DFT results

formula	space group	functional	result
α-tungsten(VI) chloride	-	LAK	cell volume V (hexagonal axes) 543.7 Å³; number of atoms in the cell 21
KYHfS$_4$	Pmma	r²SCAN	cell volume V 379.5 Å³; number of formula units Z 2
MgAg$_2$C$_2$O$_6$	P-3	r²SCAN+rVV10	cell volume V 127.7 Å³; number of formula units Z 1
Sn2S3Se	P3m1	PBE+D3(BJ)	cell volume V 279.7 Å³; number of formula units Z 2; volume per atom 23.31 Å³